crystal; symmetry; case; experiment; theory; remark; result
hexagonal Y₂Ni₂Te; P6̄m2; (0001) in-plane biaxial strain of -1%; -; hybrid DFT (HSE06); without LO-TO splitting; maximum zone-center phonon frequency (no LO-TO splitting) 246 1/cm
tetragonal La₂Ni₄ZnSi₃; P4mm; (001) surface, slab: large; -; DFT (r2SCAN); -; "r2SCAN-calculated hydrogen adsorption energy ΔE_H -0.28 eV; r2SCAN-calculated sulfur adsorption energy ΔE_S -3.362 eV; r2SCAN-calculated ΔΔE_ads(H − S) 3.08 eV"
orthorhombic Na₃TlO₂; Pnma; -; -; DFT (r2SCAN); -; "conduction-band density-of-states effective mass 1.2 m_e; conduction band effective density of states N_c at 300 K 3.4e+19 per cm³; energy separation between the two lowest conduction bands 0.18 eV; m_h* 2.9 m_e; hole density-of-states effective mass 5.9 m_e; valence-band effective DOS at 300 K 3.6e+20 per cm³"
hexagonal HfRuGa; P6̄2m; -; -; DFT (r2SCAN); -; "unscreened intraband plasma energy 2.28 eV; lowest unscreened intraband plasma energy over electric-field directions 1.57 eV; lowest-energy plasmon 20.18 eV; solar absorptance of an opaque sample 48 %; visible transmittance T_vis at a film thickness of 10 nm 21 %; spectral extent of optical hyperbolicity 0.06 eV"
monoclinic alumina; C2/c; (100) surface; Al2O3 (phase not stated): mean surface energy 0.905 J/m² (face); DFT (r2SCAN); -; surface formation energy 1.64 J m-2
triclinic Ca₁₇AuMo₅ReO₃₆; P1; (11̄2) surface; -; DFT (r2SCAN); -; surface formation energy 0.96 J m-2
Sr4HgSn2; R-3m; -; -; DFT (r2SCAN); -; "conduction-band density-of-states effective mass 1.6 m_e; conduction band effective density of states N_c at 300 K 4.9e+19 per cm³; energy separation between the two lowest conduction bands 0.74 eV; m_h* 0.29 m_e; hole density-of-states effective mass 0.33 m_e; valence-band effective DOS at 300 K 4.8e+18 per cm³"
SnGe3S8; P-4; -; -; vdW-DF; doubtful: it includes the strain energy of another functional's geometry; ΔH_f -0.39 eV atom⁻¹
tetragonal Mg₃Cd₃Zn₂S₈; P4̄; neutral Zn vacancy (VZn) (site 1 of 2), pure-element reservoirs, 32-atom supercell; -; DFT (PBEsol); doubtful; formation energy E_f 4.56 eV
orthorhombic manganese metagermanate; Pmma; -; -; r2SCAN+U; -; "mean Mn Bader volume 10.5 Å^3; mean Ge Bader volume 6.3 Å^3; mean O Bader volume 11.5 Å^3"
CsRbCo2Br8; P-1; -; -; r2SCAN+U+rVV10; -; electron m* at 5° relative to [110] 12 m_e
monoclinic NaScGeTe₃; P2₁/m; -; -; r2SCAN+rVV10; -; "average Bader charge of Na 0.86 e; average Bader charge of Sc 1.70 e; average Bader charge of Ge 0.26 e; average Bader charge of Te -0.94 e"